{"compound": "SrAl2P4O14", "space_group": "P-1, #2", "system": "at 300 K", "method": "r2SCAN", "50% thermal conductivity accumulation frequency [1/cm]": 111, "90% thermal conductivity accumulation frequency [1/cm]": 399}
{"compound": "Ni4Co3Mo", "space_group": "I4/mmm, #139", "method": "PBEsol+DMFT", "computed energy band gap [eV]": 0.00}